Simulation summary

orthorhombic Cu3La2Pt (space group Pmm2); DFT (r2SCAN); elastic stiffness C44: 7.4 GPa; elastic stiffness C55: 15.7 GPa; elastic stiffness C66: 20.1 GPa